DFT results

r2SCAN meta-GGA gives BaLa5Zn6 (space group Cmmm) a total spin moment per formula unit of 0.2 μB.
r²SCAN+rVV10 predicts that CoGeMoSe6 (space group Pca21) (remark: the magnetic order is undecided) has a total spin moment per formula unit of 1.00 μB.
r2SCAN meta-GGA predicts that SrTi2O5 (space group Pmmn) has a total spin moment per formula unit of 0.00 μB.
r2SCAN meta-GGA predicts that Ti2CuHg (space group P4mm) (remark: the magnetic order is undecided) has a total spin moment per formula unit of 0.4 μB.
r2SCAN meta-GGA gives Pd5TlP (space group P4/mmm) a total spin moment per formula unit of 0.00 μB.
r²SCAN+rVV10 gives TlGeClF2 (space group P21/m) a total spin moment per formula unit of 0.00 μB.
r²SCAN+U+rVV10 predicts that Zn2CoF6 (space group P42/mnm) (remark: the magnetic order is undecided) has a total spin moment per formula unit of 0.00 μB.
r²SCAN+rVV10 predicts that Li3Cu4S4 (space group P2/m) has a total spin moment per formula unit of 0.00 μB.
HSE06 hybrid DFT gives Ta2VSnSe8 (space group P3m1) (remark: another spin order may be lower) a total spin moment per formula unit of 1.07 μB.
r2SCAN meta-GGA predicts that La3BiS6 (space group Pmn21) has a total spin moment per formula unit of 0.00 μB.
rMS-RPBEl gives CsCl-type GdAl (remark: other calculations of this phase find no net moment) a total spin moment per formula unit of 7.14 μB.
r2SCAN meta-GGA predicts that α-AlF3 (space group R-3c) has a total spin moment per formula unit of 0.00 μB.
GGA-PBEsol gives Cs2RbFeF6 (space group Fm-3m) (remark: other calculations of this phase find no net moment) a total spin moment per formula unit of 5.0 μB.
rev-vdW-DF2 predicts that Te2Br6 (space group C2/m) has a total spin moment per formula unit of 0.00 μB.
PBE+U gives EuPdTl (space group Pnma) (remark: another spin order may be lower) a total spin moment per formula unit of 7.12 μB.
r2SCAN meta-GGA gives LuAlF6 (space group Pca21) a total spin moment per formula unit of 0.00 μB.
GGA-PBE gives PbNdZnTaO6 (space group F-43m) (remark: another spin order may be lower) a total spin moment per formula unit of 3.00 μB.
PBE0 predicts that Na8GdGa5Ge6O24(BH4)2 (space group P-4) (remark: the magnetic order is undecided) has a total spin moment per formula unit of 7.00 μB.
HSE06 hybrid DFT gives cesium metaborate (space group Fd-3m) a total spin moment per formula unit of 0.00 μB.
r²SCAN+U predicts that Zn3ScMo2O8 (space group P-1) has a total spin moment per formula unit of 0.00 μB.
GGA-PBEsol predicts that Li2Fe4S7 (space group P1) has a total spin moment per formula unit of 0.00 μB.
rMS-RPBEl gives BaMnRuP2 (space group I-4m2) a total spin moment per formula unit of 1.97 μB.
r2SCAN meta-GGA predicts that half-Heusler MnIrSb (space group F-43m) has a total spin moment per formula unit of 0.00 μB.
r2SCAN meta-GGA predicts that filled skutterudite ThFe4P12 has a total spin moment per formula unit of 0.00 μB.